Simulation summary

Within HSE, tetragonal NiMnTeO6 (space group #102) is found to have a total magnetic moment of 5.00 μB per formula unit.

Within r²SCAN, InGa3Se4 (space group P63mc) is found to have a total magnetic moment of 0.00 μB per formula unit.

Within rev-vdW-DF2, trigonal calcium gallium hydride (CaGa2H2) (space group #164) is found to have a total magnetic moment of 0.00 μB per formula unit.

hexagonal Gd-Ni-Ru compound Gd2NiRu3 (space group #194) was studied in r²SCAN, where its total magnetic moment equals 13.6 μB per formula unit.

Within r²SCAN, tetragonal Cr-Pt-Ga compound CrPt2Ga (space group #123) is found to have a total magnetic moment of 0.00 μB per formula unit.

Ni3Cu (space group R-3m) was studied in GGA-PBEsol (remark: doubtful: it relaxed to a cell whose proportions differ from the given one's by over 8%), where its total magnetic moment equals 1.59 μB per formula unit.

Within r²SCAN, GdCu2MnO6 (space group C2/m) is found to have a total magnetic moment of 7.0 μB per formula unit.

Within HSE06+D3, orthorhombic ThOsSe2S (space group #62) is found to have a total magnetic moment of 0.00 μB per formula unit.

AgScSe2 (space group P212121) was studied in r2SCAN+rVV10, where its total magnetic moment equals 0.00 μB per formula unit.

Within r²SCAN, hexagonal Sc3Rh3SiS2 (space group #189) is found to have a total magnetic moment of 0.00 μB per formula unit.

Within r2SCANh, rhombohedral scandium indium sulfide (Sc3InS6) (space group #146) is found to have a total magnetic moment of 0.00 μB per formula unit.

orthorhombic ScSbTe3 (space group #62) was studied in r2SCAN+D4, where its total magnetic moment equals 0.00 μB per formula unit.

SnSbSF3 (space group P1) was studied in r²SCAN, where its total magnetic moment equals 0.00 μB per formula unit.

orthorhombic Na3LiDy4Pd24O32 (space group #44) was studied in HSE (remark: 4f moments left out), where its total magnetic moment equals 0.00 μB per formula unit.

K3AgF4 (space group Pm-3m) was studied in r²SCAN, where its total magnetic moment equals 0.00 μB per formula unit.

layered LiCoO2 (space group R-3m) was studied in r²SCAN, where its total magnetic moment equals 0.00 μB per formula unit.

hexagonal sodium rhodium boride (NaRh6B4) (space group #191) was studied in r²SCAN, where its total magnetic moment equals 0.00 μB per formula unit.

Within r²SCAN, MgPd2Tl (space group Fm-3m) is found to have a total magnetic moment of 0.00 μB per formula unit.

Within HLE17, orthorhombic U-Pb compound UPb2 (space group #65) (remark: another spin order may be lower) is found to have a total magnetic moment of 3.51 μB per formula unit.

Within r2SCANh, hexagonal delafossite copper scandium oxide is found to have a total magnetic moment of 0.00 μB per formula unit.

Within HSE, tetragonal barium silver scandium oxide (Ba2AgScO4) (space group #123) is found to have a total magnetic moment of 0.00 μB per formula unit.

triclinic LuY(BO3)2 (space group #2) was studied in r2SCAN0, where its total magnetic moment equals 0.00 μB per formula unit.

Within r²SCAN, monoclinic NaMgScMoO6 (space group #4) is found to have a total magnetic moment of 0.00 μB per formula unit.

CuPt-type Ga2SbAs was studied in r²SCAN, where its total magnetic moment equals 0.00 μB per formula unit.